DFT results

crystal, space group, method, result
HoPaN₂Se, #107, r²SCAN, electron effective mass mn* (density of states) 1.5 m₀; 300 K effective density of conduction-band states NC 4.6e+19 cm^-3; spacing of the two lowest CBs 0.18 eV; mh* 0.70 m₀; hole density-of-states effective mass 1.8 m₀; effective density of states at the valence band edge at 300 K 5.8e+19 cm^-3
C₄H₁₀O, #1, r²SCAN+rVV10, electron effective mass mn* (density of states) 4.0 m₀; 300 K effective density of conduction-band states NC 2e+20 cm^-3; spacing of the two lowest CBs 0.29 eV; mh* 14 m₀; hole density-of-states effective mass 17 m₀; effective density of states at the valence band edge at 300 K 1.8e+21 cm^-3
CaZnSi₂O₆ clinopyroxene, -, r²SCAN, electron effective mass mn* (density of states) 0.42 m₀; 300 K effective density of conduction-band states NC 6.9e+18 cm^-3; spacing of the two lowest CBs 2.22 eV; mh* 3.6 m₀; hole density-of-states effective mass 5.5 m₀; effective density of states at the valence band edge at 300 K 3.2e+20 cm^-3
CsZnNpTe3, Cmcm, r²SCAN+rVV10, electron effective mass mn* (density of states) 0.58 m₀; 300 K effective density of conduction-band states NC 1.1e+19 cm^-3; gap to the next-higher conduction band in the same spin channel 0.20 eV; absolute energy difference between the majority- and minority-spin conduction band edges 0.29 eV; mh* 0.60 m₀; hole density-of-states effective mass 1.3 m₀
CaInAlF₆, #149, r²SCAN, electron effective mass mn* (density of states) 2.1 m₀; 300 K effective density of conduction-band states NC 7.5e+19 cm^-3; spacing of the two lowest CBs 1.07 eV; mh* 2.2 m₀; hole density-of-states effective mass 3.2 m₀; effective density of states at the valence band edge at 300 K 1.4e+20 cm^-3
TiV7O12, P1, r²SCAN+U, electron effective mass mn* (density of states) 13 m₀; 300 K effective density of conduction-band states NC 1.2e+21 cm^-3; gap to the next-higher conduction band in the same spin channel 0.04 eV; mh* 2.8 m₀; hole density-of-states effective mass 6.1 m₀; effective density of states at the valence band edge at 300 K 3.8e+20 cm^-3
Sr₂CaO₃, #70, r²SCAN, electron effective mass mn* (density of states) 1.2 m₀; 300 K effective density of conduction-band states NC 3.5e+19 cm^-3; spacing of the two lowest CBs 0.00 eV; mh* 1.5 m₀; hole density-of-states effective mass 3.8 m₀; effective density of states at the valence band edge at 300 K 1.8e+20 cm^-3
IrH₂Br₆, #15, r²SCAN+rVV10, electron effective mass mn* (density of states) 7.1 m₀; 300 K effective density of conduction-band states NC 4.7e+20 cm^-3; gap to the next-higher conduction band in the same spin channel 1.77 eV; mh* 3.2 m₀; hole density-of-states effective mass 3.6 m₀; effective density of states at the valence band edge at 300 K 1.7e+20 cm^-3